First-principles data

- Ba3SrZn2W2O12 (R3m), interstitial H: r2SCAN with HSE06 band edges (remark: further charges may be stable) transition level above valence band (+1/0) 3.66 eV, transition level below conduction band (+1/0) 0.82 eV
- AgPd4Te (P2_1/m, monoclinic): DFT-r2SCAN field gradient Vzz (Ag) -1.49 ×10²¹ V/m², field gradient's asymmetry (Ag) 0.13, field gradient Vzz (Te) 8.13 ×10²¹ V/m², field gradient's asymmetry (Te) 0.98
- Al2Ga2NP3 (C2, monoclinic): DFT-HSE06 lattice constant a 11.55 Å, lattice constant b 5.210 Å, lattice constant c 5.218 Å, density 3.557 g/cm³, mean distance to the nearest neighbour 2.110 Å, β of the conventional cell 116.7 °
- SnCo2Sc2 (Immm, orthorhombic): r2SCAN + SOC magnetic anisotropy constant 1.10 MJ/m³, magnetic anisotropy energy 0.30 meV per magnetic atom, spin magnetisation 0.15 T
- CoMn5Ti6 (Immm, orthorhombic): DFT-r2SCAN Curie temperature 740 K, mean field temperature 943 K, Curie Weiss temperature 929 K
- Ti2AlN(0001) on AgTaF6(001): r2SCAN+rVV10 (remark: this method failed a lab check: work of separation) work of separation 1.84 J/m²
- SbP5 (P2_1/m, monoclinic): DFT-r2SCAN mean Bader charge (Sb) 0.79 e, mean Bader charge (P) -0.16 e
- CuRbH2F8 (C2/m, monoclinic): DFT-r2SCAN quadrupole coupling size (Cu) 5.71 MHz, highest NQR line (Cu) 3.03 MHz, field gradient Vzz (H) 3.45 ×10²¹ V/m², field gradient's asymmetry (H) 0.01, quadrupole coupling size (H) 0.239 MHz, highest NQR line (H) 0.179 MHz